Computed values

Mg<sub>2</sub>Hg<sub>2</sub>SSe<sub>3</sub> (P3m1, trigonal) (using the Mg<sub>2</sub>Cd<sub>2</sub>SSe<sub>3</sub> cell parameters) was studied in HSE06, where its calculated E<sub>gap</sub> equals 1.04 eV.

Within r2SCAN, a (210) slab of PtCu<sub>2</sub>Be<sub>9</sub> (P-4m2, tetragonal) is found to have a surface energy of 2.44 J/m^2.

Within r2SCAN, V2Pd6Cu (Fmmm) is found to have an elastic constant C<sub>44</sub> of 85.2 GPa, an elastic constant C<sub>55</sub> of 99.8 GPa and an elastic constant C<sub>66</sub> of 89.8 GPa.

Within r2SCAN+U, Mn<sub>16</sub>O<sub>31</sub>S (Fmm2, orthorhombic) (remark: the magnetic order is undecided) is found to have a largest atomic magnetic moment of 2.59 μ_B, a magnetization of 0.15 T, a magnitude of the spin polarization at the Fermi level of 54 % and a magnetic energy difference ΔE = E<sub>other</sub> − E<sub>FM</sub> (lowest-energy other order) of -14 meV per magnetic atom.